DFT results

Ba2Mn(OH)6 (space group P21/c); r²SCAN+U; unit cell volume (30 atoms) 329.4 Å³; volume per atom 10.98 Å³
MgCd7Se3Te5 (space group No. 8); DFT-PBE; unit cell volume (32 atoms) 1071 Å³
Mg3In (space group No. 139); DFT-r2SCAN; conventional cell volume 355.7 Å³; number of atoms in the cell 16
Cs2EuSiTe4 (space group No. 121); DFT-PBE; cell volume V 683.8 Å³; number of atoms in the cell 16
GaBAs2 (space group P-4m2); DFT-r2SCAN; volume of the conventional unit cell 71.87 Å³; number of formula units Z 1
Zn2ZrTiTe6 (space group No. 6); r²SCAN+rVV10; conventional cell volume 289.1 Å³; number of formula units Z 1
Pt2Mg3 (space group No. 12); PET-OMat-S (machine-learned potential); unit cell volume (10 atoms) 188.2 Å³; volume per atom 18.82 Å³
IrPdGe2 (space group No. 31); PET-OMAD-S (machine-learned potential); cell volume (8 atoms) 124.1 Å³
NbWS4 (space group No. 59); r²SCAN+rVV10; unit-cell volume 226.2 Å³; number of formula units Z 2
CdH4O2Br2 (space group No. 12); DFT-PBEsol; cell volume 309.5 Å³; number of atoms in the cell 18
GeSiO4 (space group No. 82); LAK; volume of the unit cell 184.9 Å³; number of formula units Z 2
TaMoAs4 (space group No. 10); DFT-r2SCAN; unit cell volume (12 atoms) 210.3 Å³
SrSnSe2 (space group No. 166); DFT-r2SCAN; cell volume V (hexagonal axes) 354.7 Å³; number of formula units Z 3
Mg2MnF6 (space group P42/mnm); DFT-r2SCAN; unit cell volume (18 atoms) 208.3 Å³; volume per atom 11.57 Å³
Zr4Ti2WBi (space group No. 38); DFT-PBEsol; unit cell volume 321.8 Å³; number of formula units Z 2
LiSbAs2 (space group No. 122); DFT-PBEsol; volume of the unit cell (Z = 4) 413.9 Å³
Mo2Mn2VCo (space group C2/m); r²SCAN+rVV10; cell volume 148.4 Å³; number of formula units Z 2; volume per atom 12.37 Å³
Mn13Co2 (space group No. 12); DFT-r2SCAN (remark: doubtful); unit cell volume 407.3 Å³; number of formula units Z 2
barium tin tetrafluoride (space group No. 129); rev-vdW-DF2; cell volume 209.2 Å³; number of formula units Z 2
Th13Co8Au6Sn13 (space group No. 146); DFT-r2SCAN; unit cell volume (hexagonal axes, 120 atoms) 2950 Å³
low cristobalite (silicon(IV) oxide); BKS (force field); volume of the conventional unit cell (Z = 4) 158.2 Å³; volume per atom 13.18 Å³
CrBi3As (space group No. 12); r²SCAN+rVV10; conventional cell volume (Z = 32) 4469 Å³
PbCaTi2O6 (space group No. 25); MACE-MPA-0 (machine-learned potential) (remark: doubtful: it relaxed to a cell whose proportions differ from the given one's by over 8%); unit cell volume (Z = 1) 138.0 Å³
Si2GeSn (space group Ama2); DFT-r2SCAN; unit cell volume 387.1 Å³; number of formula units Z 4
InSnI3 (space group No. 12); DFT (LDA); unit cell volume (Z = 4) 733.8 Å³
CaSn4Se5 (space group No. 166); PET-OMAD-S (machine-learned potential); volume of the unit cell (hexagonal axes, Z = 3) 790.4 Å³
magnesium tin nitride (space group No. 156); WC; unit cell volume 56.01 Å³; number of formula units Z 1; volume per atom 14.00 Å³
CeTe3 (space group Cmcm); revTPSS; cell volume V (Z = 4) 493.3 Å³
NiCuSb2 (space group P-3m1); MACE-MPA-0 (machine-learned potential); cell volume 74.91 Å³; number of formula units Z 1
In5BN6 (space group No. 157); r²SCAN+D3(BJ)-ATM; unit cell volume 160.4 Å³; number of atoms in the cell 12
Mg3MnO4 (space group No. 47); rigid-ion Morse (force field); volume of the unit cell (8 atoms) 79.00 Å³
Ge7Si (space group Cm); SevenNet-0 (machine-learned potential); volume of the unit cell 370.6 Å³; number of formula units Z 2